DFT results

r2SCAN+U predicts that Au2Mn2O5 in P-1 has a formation energy of -1.2 eV/atom.
DFT (r2SCAN) gives V5Cr4 in I4/mmm a formation energy of 0.0 eV/atom.
B3LYP predicts that WNa3O4Cl in P4/nmm has a formation energy of -2.3 eV/atom.
RPA@r2SCAN gives SnAgPd2 in Fm-3m a formation energy of -0.5 eV/atom.
r2SCAN+rVV10 gives Bi7Nd3 in Immm a formation energy of -0.7 eV/atom.
r2SCAN+rVV10 gives TiAt2 in P-3m1 a formation energy of -0.6 eV/atom.
SevenNet-l3i5 (machine-learned potential) predicts that Mg2Hg5Te7 in R-3m has a formation energy of -0.2 eV/atom.
r2SCAN+rVV10 predicts that SrSn3Te4 in Cmmm has a formation energy of -0.7 eV/atom.